Mo$_3$Mn [Fm$\bar{3}$m], (100) facet by DFT (r2SCAN) -> surface formation energy 2.80 J m⁻²
BaBi$_2$O$_6$ [P$\bar{3}$1m], (10$\bar{1}$1) facet by DFT (r2SCAN) -> surface formation energy 0.71 J m⁻²
Li4IrO4 [I4/m], (101) surface, 9.8 Å film by r²SCAN+D3(BJ)-ATM (remark: not the ground state) -> surface formation energy 0.72 J m⁻²
Tb6CoBi2 [P-62m], (21-30) surface by DFT (r2SCAN) -> surface formation energy 0.93 J m⁻²
Y$_4$C$_5$ [Pbam], (110) facet by DFT (r2SCAN) -> surface formation energy 1.15 J m⁻²
Ga4SnSb2Te [I-4], (121) surface by DFT (r2SCAN) -> surface formation energy 0.58 J m⁻²
Ru2Ir2CuAl3 [R-3m], (10-10) surface, 4.9 Å film by DFT-LDA (remark: doubtful: it includes the strain energy of another functional's geometry) -> surface formation energy 3.12 J m⁻²
HgCdPo2 [Pnma], (110) surface by r²SCAN+rVV10 (remark: perhaps lowered by a distortion) -> surface formation energy 0.33 J m⁻²
α-PdBi$_2$, (001) facet, terminated by Bi over Bi and Pd by DFT (r2SCAN) -> surface formation energy 0.41 J m⁻²
MoTeSe [R3m], (10$\bar{1}$4) facet by r²SCAN+rVV10 (remark: may be polar) -> surface formation energy 0.92 J m⁻²
Sc$_3$AlO [Cmcm], (130) facet, terminated by Al over 3 Sc by DFT (r2SCAN) -> surface formation energy 1.34 J m⁻²
Ga2Te5 [I4/m], (100) surface by r²SCAN+rVV10 -> surface formation energy 0.33 J m⁻²
Cs$_2$Au$_3$ [Immm], (103) facet by r²SCAN+rVV10 (remark: perhaps lowered by a distortion) -> surface formation energy 0.40 J m⁻²
BaH$_2$TeO$_2$F$_4$ [Pmn2$_1$], (100) facet, film thickness 4.1 Å by SevenNet-0 (machine-learned potential) -> surface formation energy 0.23 J m⁻²
Mn5SiB2 [I4/mcm], (114) surface by DFT (r2SCAN) -> surface formation energy 2.38 J m⁻²
Zr$_2$TiC$_3$ [P$\bar{3}$m1], (10$\bar{1}$2) facet, terminated by Zr$_2$TiC$_3$ over Zr$_2$TiC$_3$ by DFT (r2SCAN) -> surface formation energy 1.67 J m⁻²
Mg$_6$PtAg$_5$ [Cmmm], (010) facet by DFT (r2SCAN) -> surface formation energy 0.94 J m⁻²
AuInI$_4$ [P2$_1$/m], (110) facet by r²SCAN+rVV10 (remark: perhaps lowered by a distortion) -> surface formation energy 0.12 J m⁻²
ZnSnAsP [Cc], (001) surface by r²SCAN+rVV10 -> surface formation energy 0.96 J m⁻²
ruthenium tetraphosphide (RuP$_4$) [P4$_1$2$_1$2], (210) facet by DFT (r2SCAN) -> surface formation energy 1.36 J m⁻²
FeSn2 [I4/mcm], (101) surface, ending in Sn over Fe by DFT (r2SCAN) -> surface formation energy 0.75 J m⁻²
Mn$_7$Si$_2$B$_6$ [I$\bar{4}$m2], (116) facet by DFT (r2SCAN) -> surface formation energy 2.14 J m⁻²
Ca$_2$Zn$_7$Ga [Amm2], (100) facet by DFT (r2SCAN) -> surface formation energy 1.03 J m⁻²
Ir$_8$As$_{23}$Se [Pm], (010) facet by DFT (r2SCAN) -> surface formation energy 1.01 J m⁻²
CaNiCo$_2$O$_6$ [Cmcm], (100) facet, ISPIN = 1 by r²SCAN+rVV10 -> surface formation energy 2.04 J m⁻²
Nb2Te [C2/m], (110) surface, 10.2 Å film by hybrid DFT (HSE06) (remark: doubtful: it includes the strain energy of another functional's geometry) -> surface formation energy 1.37 J m⁻²
Mn$_2$Ni$_3$Ga [P6$_3$/mmc], (11$\bar{2}$2) facet by DFT (r2SCAN) -> surface formation energy 1.92 J m⁻²
NaSr$_2$AlP$_3$ [C2/m], (001) facet by r²SCAN+rVV10 -> surface formation energy 0.87 J m⁻²
L12-ordered Au$_3$Cu, (311) facet, film thickness 4.8 Å by DFT (r2SCAN) -> surface formation energy 1.09 J m⁻²
rutile-type ruthenium dioxide, (100) facet, film thickness 4.5 Å by DFT (PBEsol) -> surface formation energy 1.70 J m⁻²
actinium oxide (Ac$_2$O$_3$) [Ia$\bar{3}$], (111) facet by r²SCAN+rVV10 -> surface formation energy 0.84 J m⁻²
CdTiTeO6 [P312], (11-20) surface, 7.7 Å film by hybrid DFT (HSE06) -> surface formation energy 1.14 J m⁻²